With r²SCAN, we obtain for YPt$_2$Si$_2$ (I4/mmm, #139) a convex hull distance ΔE$_{hull}$ of 73 meV per atom, a cohesive energy per atom of 6.06 eV atom⁻¹, a DOS at the Fermi level of 0.54 per eV per atom, a bare electronic specific heat coefficient γ of 6.35 mJ/(mol K²), a crystal density of 10.39 g/cm^3 and a spin-orbit-corrected formation energy per atom of -1.077 eV atom⁻¹.
Calculations on Ti$_3$VPd (Ima2, #46) with r²SCAN yield a convex hull distance ΔE$_{hull}$ of 75 meV per atom, a cohesive energy per atom of 4.77 eV atom⁻¹, a DOS at the Fermi level of 0.83 per eV per atom, a bare electronic specific heat coefficient γ of 9.75 mJ/(mol K²) and a crystal density of 6.20 g/cm^3.
With r²SCAN, we obtain for YZr$_2$In (Cmcm, #63) a convex hull distance ΔE$_{hull}$ of 41 meV per atom, a cohesive energy per atom of 4.78 eV atom⁻¹, a DOS at the Fermi level of 0.75 per eV per atom, a bare electronic specific heat coefficient γ of 7.04 mJ/(mol K²) and a crystal density of 6.16 g/cm^3.
Calculations on MgCu$_3$Si$_2$ (Immm, #71) with r²SCAN yield a convex hull distance ΔE$_{hull}$ of 97 meV per atom, a cohesive energy per atom of 3.85 eV atom⁻¹, a DOS at the Fermi level of 0.27 per eV per atom, a bare electronic specific heat coefficient γ of 3.90 mJ/(mol K²) and a crystal density of 5.39 g/cm^3.
With r²SCAN, we obtain for Ba$_3$Pd$_4$Zn$_7$ (C2/m, #12) a convex hull distance ΔE$_{hull}$ of 46 meV per atom, a cohesive energy per atom of 2.79 eV atom⁻¹, a DOS at the Fermi level of 0.42 per eV per atom, a bare electronic specific heat coefficient γ of 13.7 mJ/(mol K²) and a crystal density of 6.98 g/cm^3.
Calculations on antiperovskite Co3SnC (Pm-3m) with r²SCAN yield a convex hull distance ΔE$_{hull}$ of 148 meV per atom, a cohesive energy per atom of 4.86 eV atom⁻¹, a DOS at the Fermi level of 0.33 per eV per atom, a bare electronic specific heat coefficient γ of 3.90 mJ/(mol K²), a crystal density of 9.13 g/cm^3 and a spin-orbit-corrected formation energy per atom of 0.149 eV atom⁻¹.
With r²SCAN, we obtain for LaPd$_2$Au$_4$ (I4/mmm, #139) a convex hull distance ΔE$_{hull}$ of 33 meV per atom, a cohesive energy per atom of 4.25 eV atom⁻¹, a DOS at the Fermi level of 0.36 per eV per atom, a bare electronic specific heat coefficient γ of 5.88 mJ/(mol K²), a crystal density of 14.1 g/cm^3 and a spin-orbit-corrected formation energy per atom of -0.566 eV atom⁻¹.
Calculations on La$_4$RuGe (C2/c, #15) with r²SCAN yield a convex hull distance ΔE$_{hull}$ of 73 meV per atom, a cohesive energy per atom of 4.82 eV atom⁻¹, a DOS at the Fermi level of 0.70 per eV per atom, a bare electronic specific heat coefficient γ of 9.96 mJ/(mol K²) and a crystal density of 6.79 g/cm^3.
Calculations on Y$_2$CoGa$_4$Ge$_2$ (I4/mmm, #139) with r²SCAN yield a convex hull distance ΔE$_{hull}$ of 0.0 meV per atom, a cohesive energy per atom of 4.16 eV atom⁻¹, a DOS at the Fermi level of 0.22 per eV per atom, a bare electronic specific heat coefficient γ of 4.68 mJ/(mol K²) and a crystal density of 6.62 g/cm^3.
Calculations on Sc$_2$MoRh$_9$ (P4/mmm, #123) with r²SCAN yield a convex hull distance ΔE$_{hull}$ of 15 meV per atom, a cohesive energy per atom of 5.74 eV atom⁻¹, a DOS at the Fermi level of 0.89 per eV per atom, a bare electronic specific heat coefficient γ of 25.2 mJ/(mol K²) and a crystal density of 10.58 g/cm^3.
With r²SCAN, we obtain for Na$_3$Mn$_3$TaSe$_8$ (R$\bar{3}$m, #166) a convex hull distance ΔE$_{hull}$ of 22 meV per atom, a cohesive energy per atom of 3.74 eV atom⁻¹, a DOS at the Fermi level of 0.32 per eV per atom, a bare electronic specific heat coefficient γ of 11.2 mJ/(mol K²), a crystal density of 5.03 g/cm^3 and a spin-orbit-corrected formation energy per atom of -0.998 eV atom⁻¹.
With r²SCAN, we obtain for NiPdPtCu (I$\bar{4}$m2, #119) a convex hull distance ΔE$_{hull}$ of 25 meV per atom, a cohesive energy per atom of 4.68 eV atom⁻¹, a DOS at the Fermi level of 0.68 per eV per atom, a bare electronic specific heat coefficient γ of 6.40 mJ/(mol K²), a crystal density of 13.34 g/cm^3 and a spin-orbit-corrected formation energy per atom of -0.096 eV atom⁻¹.
Calculations on MgPd$_5$ (C2/m, #12) with r²SCAN yield a convex hull distance ΔE$_{hull}$ of 2 meV per atom, a cohesive energy per atom of 4.03 eV atom⁻¹, a DOS at the Fermi level of 1.21 per eV per atom, a bare electronic specific heat coefficient γ of 17.04 mJ/(mol K²) and a crystal density of 10.21 g/cm^3.
With r²SCAN, we obtain for Sr$_2$Au$_4$Ga$_3$Sb (P$\bar{4}$m2, #115) a convex hull distance ΔE$_{hull}$ of 63 meV per atom, a cohesive energy per atom of 3.45 eV atom⁻¹, a DOS at the Fermi level of 0.43 per eV per atom, a bare electronic specific heat coefficient γ of 10.1 mJ/(mol K²), a crystal density of 9.54 g/cm^3 and a spin-orbit-corrected formation energy per atom of -0.626 eV atom⁻¹.
With r²SCAN, we obtain for PdAg$_2$Zn$_4$ (P2/m, #10) a convex hull distance ΔE$_{hull}$ of 99 meV per atom, a cohesive energy per atom of 2.38 eV atom⁻¹, a DOS at the Fermi level of 0.30 per eV per atom, a bare electronic specific heat coefficient γ of 4.90 mJ/(mol K²) and a crystal density of 9.03 g/cm^3.
Calculations on La$_2$Cu$_4$AgGa$_3$ (P$\bar{4}$m2, #115) with r²SCAN yield a convex hull distance ΔE$_{hull}$ of 46 meV per atom, a cohesive energy per atom of 3.86 eV atom⁻¹, a DOS at the Fermi level of 0.56 per eV per atom, a bare electronic specific heat coefficient γ of 13.2 mJ/(mol K²) and a crystal density of 7.55 g/cm^3.
With r²SCAN, we obtain for Ce$_2$PtGa (Amm2, #38) a convex hull distance ΔE$_{hull}$ of 45 meV per atom, a cohesive energy per atom of 4.98 eV atom⁻¹, a DOS at the Fermi level of 1.14 per eV per atom, a bare electronic specific heat coefficient γ of 10.76 mJ/(mol K²), a crystal density of 9.09 g/cm^3 and a spin-orbit-corrected formation energy per atom of -0.858 eV atom⁻¹.
With r²SCAN, we obtain for LaNi$_2$Al$_5$ (Immm, #71) a convex hull distance ΔE$_{hull}$ of 0.0 meV per atom, a cohesive energy per atom of 4.54 eV atom⁻¹, a DOS at the Fermi level of 0.31 per eV per atom, a bare electronic specific heat coefficient γ of 5.92 mJ/(mol K²) and a crystal density of 4.78 g/cm^3.
With r²SCAN, we obtain for La2Ag2In (P4/mbm) a convex hull distance ΔE$_{hull}$ of 16 meV per atom, a cohesive energy per atom of 3.63 eV atom⁻¹, a DOS at the Fermi level of 0.74 per eV per atom, a bare electronic specific heat coefficient γ of 8.75 mJ/(mol K²) and a crystal density of 7.41 g/cm^3.
Calculations on Ta$_3$SiN (Cmcm, #63) with r²SCAN yield a convex hull distance ΔE$_{hull}$ of 84 meV per atom, a cohesive energy per atom of 7.51 eV atom⁻¹, a DOS at the Fermi level of 0.33 per eV per atom, a bare electronic specific heat coefficient γ of 3.90 mJ/(mol K²), a crystal density of 14 g/cm^3 and a spin-orbit-corrected formation energy per atom of -0.842 eV atom⁻¹.
Calculations on Ho$_6$MnTe$_2$ (P$\bar{6}$2m, #189) with r2SCAN+rVV10 yield a convex hull distance ΔE$_{hull}$ of 0.0 meV per atom, a DOS at the Fermi level of 0.48 per eV per atom, a bare electronic specific heat coefficient γ of 10.17 mJ/(mol K²), a crystal density of 9.10 g/cm^3, a total magnetic moment μ$_{tot}$ excluding 4f electrons of 0.78 μB per formula unit and a spin-orbit-corrected formation energy per atom of -0.731 eV atom⁻¹.
With r²SCAN, we obtain for LaMnIrSi2 (I-4m2) a convex hull distance ΔE$_{hull}$ of 0.0 meV per atom, a cohesive energy per atom of 5.62 eV atom⁻¹, a DOS at the Fermi level of 0.35 per eV per atom, a bare electronic specific heat coefficient γ of 4.10 mJ/(mol K²), a crystal density of 8.30 g/cm^3 and a spin-orbit-corrected formation energy per atom of -0.894 eV atom⁻¹.
With r²SCAN, we obtain for Ba$_2$Ga$_4$Al (P2$_1$/m, #11) a convex hull distance ΔE$_{hull}$ of 116 meV per atom, a cohesive energy per atom of 3.13 eV atom⁻¹, a DOS at the Fermi level of 0.38 per eV per atom, a bare electronic specific heat coefficient γ of 6.23 mJ/(mol K²) and a crystal density of 5.36 g/cm^3.
Calculations on Ca$_2$Zn$_3$Al (P6$_3$/mmc, #194) with r²SCAN yield a convex hull distance ΔE$_{hull}$ of 0.0 meV per atom, a cohesive energy per atom of 2.36 eV atom⁻¹, a DOS at the Fermi level of 0.32 per eV per atom, a bare electronic specific heat coefficient γ of 4.44 mJ/(mol K²) and a crystal density of 4.22 g/cm^3.
With r²SCAN, we obtain for VFe$_2$Ni$_5$ (Fmm2, #42) a convex hull distance ΔE$_{hull}$ of 88 meV per atom, a cohesive energy per atom of 4.73 eV atom⁻¹, a DOS at the Fermi level of 0.76 per eV per atom, a bare electronic specific heat coefficient γ of 14.32 mJ/(mol K²) and a crystal density of 8.48 g/cm^3.
With r2SCAN+U, we obtain for Pu$_2$ClF$_4$ (R$\bar{3}$m, #166) a convex hull distance ΔE$_{hull}$ of 0.0 meV per atom, a DOS at the Fermi level of 1.05 per eV per atom, a bare electronic specific heat coefficient γ of 17.29 mJ/(mol K²), a crystal density of 8.59 g/cm^3 and a N(E$_F$) with SOC of 1.19 per eV per atom.
Calculations on ZrTi$_2$Ni$_2$Pd$_2$As$_4$ (Pm, #6) with r²SCAN yield a convex hull distance ΔE$_{hull}$ of 12 meV per atom, a cohesive energy per atom of 4.81 eV atom⁻¹, a DOS at the Fermi level of 0.17 per eV per atom, a bare electronic specific heat coefficient γ of 4.5 mJ/(mol K²) and a crystal density of 7.65 g/cm^3.
Calculations on YScOsO6 (P-31c) with r²SCAN yield a convex hull distance ΔE$_{hull}$ of 44 meV per atom, a cohesive energy per atom of 6.32 eV atom⁻¹, a DOS at the Fermi level of 0.39 per eV per atom, a bare electronic specific heat coefficient γ of 8.19 mJ/(mol K²), a crystal density of 6.11 g/cm^3 and a spin-orbit-corrected formation energy per atom of -2.623 eV atom⁻¹.
Calculations on Mg$_2$Pd$_8$P (P4/mmm, #123) with r²SCAN yield a convex hull distance ΔE$_{hull}$ of 6 meV per atom, a cohesive energy per atom of 4.15 eV atom⁻¹, a DOS at the Fermi level of 0.44 per eV per atom, a bare electronic specific heat coefficient γ of 11.3 mJ/(mol K²) and a crystal density of 9.29 g/cm^3.
With r²SCAN, we obtain for SrPdPtSn2 (I-4m2) a convex hull distance ΔE$_{hull}$ of 64 meV per atom, a cohesive energy per atom of 4.37 eV atom⁻¹, a DOS at the Fermi level of 0.49 per eV per atom, a bare electronic specific heat coefficient γ of 5.85 mJ/(mol K²), a crystal density of 8.71 g/cm^3 and a spin-orbit-corrected formation energy per atom of -0.729 eV atom⁻¹.
With r²SCAN, we obtain for Ca$_3$CuAu$_3$ (C2/m, #12) a convex hull distance ΔE$_{hull}$ of 41 meV per atom, a cohesive energy per atom of 3.61 eV atom⁻¹, a DOS at the Fermi level of 0.48 per eV per atom, a bare electronic specific heat coefficient γ of 7.98 mJ/(mol K²), a crystal density of 7.90 g/cm^3 and a spin-orbit-corrected formation energy per atom of -0.698 eV atom⁻¹.
With r2SCAN+U, we obtain for Ni(NO$_3$)$_3$ (Ima2, #46) a convex hull distance ΔE$_{hull}$ of 51 meV per atom, a DOS at the Fermi level of 0.13 per eV per atom, a bare electronic specific heat coefficient γ of 3.8 mJ/(mol K²) and a crystal density of 1.97 g/cm^3.